DFT results

Q: What does HSE06 with spin–orbit coupling give for holes in BaSrZr2O6 [Cmmm]?
A: The maximum PF/τ at 300 K is 22 ×10¹⁰ W/(m K² s), the maximum PF/τ at 600 K is 51 ×10¹⁰ W/(m K² s) and the maximum PF/τ at 900 K is 71 ×10¹⁰ W/(m K² s).

Task: estimate the rVV10 result for ZrTiTe4 [P2/m] (+1.8% shear strain between [010] and [100]).
Answer: lowest zone-centre optic mode frequency (negative when imaginary) 65.87 cm^-1

Task: estimate the AM05+SOC result for Cu3PSe4 [P-43m] (remark: doubtful: it includes the strain energy of another functional's geometry).
Answer: enthalpy of formation -0.11 eV atom⁻¹

Task: estimate the HISS result for a neutral P vacancy (5-fold site) in La3Cu4P4 [Immm] (33-atom cell).
Answer: electronic density of states near the Fermi level (within about 0.4 eV) 0.309 states/eV per atom

Q: What does MS0 give for a Mg$_5$Se$_4$Te(100) slab [No. 119] (8.6 Å thick layer)?
A: The surface ionisation energy is 5.79 eV.

Task: estimate the rVV10 result for a sheet of Mo3S3SeTe2 [Cm] (1 layer) (remark: doubtful).
Answer: surface ionisation energy 5.00 eV

Q: What does DFT-LDA give for NaGaO2 [I-42d] (-3% biaxial strain in the (100) plane, other dimensions held)?
A: The computed bandgap energy is 2.99 eV.

Task: estimate the PET-OMat-S (machine-learned potential) result for NbTaN$_2$ [No. 164] ((11-20) biaxial strain, ε = +0.75%).
Answer: average volume per atom 11.1 Å³ per atom

Q: What does r2SCAN meta-GGA give for a Mo$_2$SiGe$_3$(010) slab [No. 8] (9.8 Å thick layer)?
A: The computed bandgap energy is 0.00 eV.

Q: What does r2SCAN+rVV10 give for Ga$_2$Ge$_3$Bi$_5$ [No. 1]?
A: The average volume per atom is 28.9 Å³ per atom.

Task: estimate the r2SCAN meta-GGA result for Ga$_4$C$_3$ [No. 12] (remark: doubtful: a label or description may not fit the structure that was computed).
Answer: lattice parameter b 3.376 Å and unit cell dimension c 8.985 Å

Task: estimate the HSE06 hybrid DFT result for AlBa$_3$N$_3$ [No. 14].
Answer: net spin moment 0.00 Bohr magnetons per atom

Q: What does r2SCAN meta-GGA give for Pd$_2$Ta [No. 71] (temp. 300 K)?
A: The median free path of the heat carriers is 15 nm, the median velocity of the phonons responsible for heat conduction is 2.2 km s⁻¹ and the median τ of heat-carrying phonons is 7.5 ps.

Q: What does RPBE give for ThOTe [No. 129] (remark: it relaxed far from the starting structure)?
A: The enthalpy of formation is -2.53 eV atom⁻¹.

Task: estimate the MACE-MPA-0 (machine-learned potential) result for BeBa$_2$N$_2$ [No. 139] (under uniaxial strain of +0.75% in the [100] direction).
Answer: E$_{strained}$ − E$_{unstrained}$ 0.227 meV/atom and uniaxial normal stress (compression negative) 0.473 GPa

Task: estimate the HSE06 hybrid DFT result for RhTlKF$_6$ [No. 149].
Answer: computed direct gap E$_g$^dir 1.02 eV